| Compound | Symmetry | Theory | Result |
|---|---|---|---|
| C14H15N3OS2 | P-1, #2 | r²SCAN+rVV10 | Bader volume averaged over C sites 9.0 Å^3; Bader volume averaged over H sites 6.3 Å^3; Bader volume averaged over O sites 17.7 Å^3; Bader volume averaged over N sites 12.6 Å^3; Bader volume averaged over S sites 28.7 Å^3 |
| C16H20Fe4MoN4O20 | I-42m | r²SCAN+rVV10 | Bader volume averaged over N sites 10.4 Å^3; Bader volume averaged over H sites 5.2 Å^3; Bader volume averaged over Fe sites 8.6 Å^3; Bader volume averaged over Mo sites 11.7 Å^3; Bader volume averaged over C sites 6.7 Å^3; Bader volume averaged over O sites 15.8 Å^3 |
| SnPd5Se | P4/mmm, #123 | DFT (r2SCAN) | Bader volume averaged over Pd sites 16.8 Å^3; Bader volume averaged over Sn sites 15.7 Å^3; Bader volume averaged over Se sites 17.0 Å^3 |
| FePd5Au2 | I4/mmm | DFT (r2SCAN) | Bader volume averaged over Fe sites 11.1 Å^3; Bader volume averaged over Pd sites 15.3 Å^3; Bader volume averaged over Au sites 17.6 Å^3 |
| Pt5Mn | P4/mmm, #123 | DFT (r2SCAN) | Bader volume averaged over Mn sites 9.9 Å^3; Bader volume averaged over Pt sites 16.1 Å^3 |
| MnRhPt2 | P4/mmm | DFT (r2SCAN) | Bader volume averaged over Mn sites 9.6 Å^3; Bader volume averaged over Rh sites 14.7 Å^3; Bader volume averaged over Pt sites 16.9 Å^3 |
| CuHgPuO5 | C2/c | r²SCAN+U | Bader volume averaged over Cu sites 11.7 Å^3; Bader volume averaged over Hg sites 23.1 Å^3; Bader volume averaged over Pu sites 14.0 Å^3; Bader volume averaged over O sites 14.4 Å^3 |
| FeMg2Y2 | I4/mmm, #139 | DFT (r2SCAN) | Bader volume averaged over Y sites 19.7 Å^3; Bader volume averaged over Mg sites 26.8 Å^3; Bader volume averaged over Fe sites 27.8 Å^3 |
| ZrCo3B2 | R-3m | DFT (r2SCAN) | Bader volume averaged over Zr sites 12.2 Å^3; Bader volume averaged over Co sites 10.8 Å^3; Bader volume averaged over B sites 7.8 Å^3 |
| InCu2Ge | P2_1/m, #11 | DFT (r2SCAN) | Bader volume averaged over Cu sites 14.0 Å^3; Bader volume averaged over In sites 20.4 Å^3; Bader volume averaged over Ge sites 17.8 Å^3 |
| Ir2NbTiCa | I-4m2, #119 | DFT (r2SCAN) | Bader volume averaged over Ca sites 13.8 Å^3; Bader volume averaged over Ti sites 11.0 Å^3; Bader volume averaged over Nb sites 15.9 Å^3; Bader volume averaged over Ir sites 29.7 Å^3 |
| Bi2Sc2La2P | I4/mmm, #139 | r²SCAN+rVV10 | Bader volume averaged over La sites 27.7 Å^3; Bader volume averaged over Sc sites 12.3 Å^3; Bader volume averaged over Bi sites 46.7 Å^3; Bader volume averaged over P sites 25.9 Å^3 |